Task: estimate the r2SCAN+rVV10 result for CsIrGe in #129.
Answer: net magnetic moment per formula unit 0.11 μB

Task: estimate the PBE result for S2Te2VW in No. 156 (remark: another spin order may be lower).
Answer: net magnetic moment per formula unit 0.71 μB

Task: estimate the r²SCAN result for KYSn in #62.
Answer: net magnetic moment per formula unit 0.00 μB

Q: What does LAK give for Ag2GaTb in No. 225 (remark: another spin order may be lower)?
A: The net magnetic moment per formula unit is 6.04 μB.

Task: estimate the rev-vdW-DF2 result for CsLiTl$_{2}$Cl$_{6}$ in #156.
Answer: net magnetic moment per formula unit 0.00 μB

Q: What does HSEsol give for palmierite-type strontium orthovanadate?
A: The net magnetic moment per formula unit is 0.00 μB.

Task: estimate the vdW-DF-cx result for VPtS$_{2}$Te$_{2}$ in #10 (remark: another spin order may be lower).
Answer: net magnetic moment per formula unit 1.49 μB

Q: What does r²SCAN give for BaPb$_{3}$S$_{4}$ in #166?
A: The net magnetic moment per formula unit is 0.00 μB.

Q: What does r²SCAN give for TaPt in P4/mmm?
A: The net magnetic moment per formula unit is 0.00 μB.

Q: What does r²SCAN give for BaLi2Se4Sn in No. 121?
A: The net magnetic moment per formula unit is 0.00 μB.

Q: What does r2SCAN+rVV10 give for Y$_{2}$Se$_{5}$ in #63?
A: The net magnetic moment per formula unit is 0.00 μB.

Task: estimate the HSE06 result for FeNbO$_{4}$ (iron orthoniobate) in #65.
Answer: net magnetic moment per formula unit 0.00 μB

Q: What does PBEsol give for TiYAl2O6 in P-3m1 (remark: another spin order may be lower)?
A: The net magnetic moment per formula unit is 1.0 μB.

Task: estimate the optPBE-vdW result for Os$_{2}$AlInO$_{8}$ in #2 (remark: another spin order may be lower).
Answer: net magnetic moment per formula unit 1.50 μB

Task: estimate the PBEsol result for MnFeCo$_{2}$ in #99 (remark: doubtful; another spin order may be lower).
Answer: net magnetic moment per formula unit 2.51 μB

Q: What does r²SCAN give for NaAlSiO$_{4}$ in #9?
A: The net magnetic moment per formula unit is 0.00 μB.

Q: What does PBE give for AlNb$_{2}$Mo$_{3}$Co$_{7}$ in #160 (remark: another spin order may be lower)?
A: The net magnetic moment per formula unit is 1.86 μB.

Task: estimate the r²SCAN result for double perovskite La$_{2}$MgIrO$_{6}$.
Answer: net magnetic moment per formula unit 0.00 μB

Task: estimate the r²SCAN result for NpCr$_{2}$Ge$_{2}$ in #139 (remark: another spin order may be lower).
Answer: net magnetic moment per formula unit 3.77 μB

Task: estimate the r²SCAN result for BaY$_{2}$O$_{4}$ (barium yttrium oxide) in #10.
Answer: net magnetic moment per formula unit 0.00 μB

Q: What does HSE06+D3 give for AgVO$_{2}$(NO$_{3}$) in #11 (remark: the magnetic order is undecided)?
A: The net magnetic moment per formula unit is 1.00 μB.

Q: What does r²SCAN give for ScNiGa$_{2}$ in #63?
A: The net magnetic moment per formula unit is 0.00 μB.

Q: What does HSE06 give for Cd$_{4}$ZnS$_{5}$ in #82?
A: The net magnetic moment per formula unit is 0.00 μB.

Q: What does PBEsol give for rhombohedral strontium uranate?
A: The net magnetic moment per formula unit is 0.00 μB.